DFT results

| compound | space group | system | theory | result | lab value |
|---|---|---|---|---|---|
| La$_{8}$SSn$_{3}$Te$_{4}$ | R$\bar{3}$m, #166 | - | r2SCAN+rVV10 | PDOS(E$_{F}$) of lanthanum 5d orbitals per eV per atom of La 0.48; PDOS(E$_{F}$) of lanthanum 4f orbitals per eV per atom of La 0.077; PDOS(E$_{F}$) of tin 5s orbitals per eV per atom of Sn 0.001; PDOS(E$_{F}$) of tin 5p orbitals per eV per atom of Sn 0.15; PDOS(E$_{F}$) of tellurium 5s orbitals per eV per atom of Te 0.002; PDOS(E$_{F}$) of tellurium 5p orbitals per eV per atom of Te 0.059 | - |
| La$_{5}$Pt | Cm, #8 | - | DFT (r2SCAN) | mean atomic volume 35.1 Å³/atom | - |
| krypton | Fm$\bar{3}$m, #225 | - | rVV10 | conduction-band effective mass 0.43 m_0 | Kr (solid, Fm-3m): electron mass 0.5 m_e (from Wannier series of methyl iodide impurity, impurity absorption spectra) |
| GaAl3P4 | P-43m | interstitial H | DD-RSH-CAM | E(+/-) - E$_{VBM}$ 1.50 eV; E$_{CBM}$ - E(+/-) 0.98 eV | - |
| Co$_{6}$MgY$_{12}$ | Im$\bar{3}$, #204 | - | DFT (r2SCAN) | highest zero-field quadrupole resonance frequency of the Co nuclei 8.75 MHz | - |
| CrI2 | C2/m | - | r2SCAN+U+rVV10 | magnetic moment 0.00 μB per atom | - |
| LaAuO | P4/nmm | - | r2SCAN+D4 | theoretical VBM–CBM gap 0.46 eV | - |
| O$_{5}$TaV | C2/c, #15 | - | r2SCAN+U | bulk modulus 56 GPa | - |